DFT results

1. TiSb2 (I4/mcm): a learned potential, harmonic, at constant volume, without any electrons' part, on a structure that the potential relaxed and DFT didn't constant-volume heat capacity C_V at 298 K (MLIP, harmonic approximation) 70.8 J/(mol K)
2. Al2InMn (P4/nmm): PET-OMat, harmonic, at constant volume, on a structure that the potential relaxed and DFT didn't constant-volume heat capacity C_V at 298 K (MLIP, harmonic approximation) 91.2 J/(mol K)
3. Sn2Ga2O5 (Pbcn): PET-MAD, harmonic, at constant volume, on a structure that the potential relaxed and DFT didn't constant-volume heat capacity C_V at 298 K (MLIP, harmonic approximation) 178.2 J/(mol K)
4. Sc2GeS5 (Imm2): a learned potential, harmonic, at constant volume, on a structure that the potential relaxed and DFT didn't constant-volume heat capacity C_V at 298 K (MLIP, harmonic approximation) 176.0 J/(mol K)
5. Ga4Cu (I4/mmm): a learned potential, harmonic, at constant volume, without any electrons' part, on a structure that the potential relaxed and DFT didn't constant-volume heat capacity C_V at 298 K (MLIP, harmonic approximation) 120.0 J/(mol K)
6. double perovskite barium manganese tungstate (Ba2MnWO6) (Fm-3m), element: Mn: a learned potential, harmonic, at constant volume, without any electrons' part, on a structure that the potential relaxed and DFT didn't constant-volume heat capacity C_V at 298 K (MLIP, harmonic approximation) 203 J/(mol K)
7. Ga3InO6 (C2/c): PET-MAD, harmonic, at constant volume, on a structure that the potential relaxed and DFT didn't constant-volume heat capacity C_V at 298 K (MLIP, harmonic approximation) 187 J/(mol K)
8. Ti4CoIr (F-43m): PET-OMat, harmonic, at constant volume, on a structure that the potential relaxed and DFT didn't constant-volume heat capacity C_V at 298 K (MLIP, harmonic approximation) 139.8 J/(mol K)
9. ScMn2Na5F12 (P-1): a learned potential, harmonic, at constant volume, on a structure that the potential relaxed and DFT didn't constant-volume heat capacity C_V at 298 K (MLIP, harmonic approximation) 438 J/(mol K)
10. K2Ga3 (I4/mmm): a learned potential, harmonic, at constant volume, without any electrons' part, on a structure that the potential relaxed and DFT didn't constant-volume heat capacity C_V at 298 K (MLIP, harmonic approximation) 121.0 J/(mol K)
11. CaCuSnS2 (Pm): PET-MAD, harmonic, at constant volume, on a structure that the potential relaxed and DFT didn't constant-volume heat capacity C_V at 298 K (MLIP, harmonic approximation) 117.5 J/(mol K)
12. SrNbWO6 (P4/nmm): PET-MAD, harmonic, at constant volume, on a structure that the potential relaxed and DFT didn't constant-volume heat capacity C_V at 298 K (MLIP, harmonic approximation) 180.0 J/(mol K)